Simulation summary

compound & space group & method & remark & total spin moment [μB/formula unit] \\
\hline
LaYMoO6 & Aea2 & r2SCAN+rVV10 & - & 0.00 \\
Zn4MnS5 & P3m1, no. 156 & DFT-LDA & other calculations of this phase find no net moment & 5.0 \\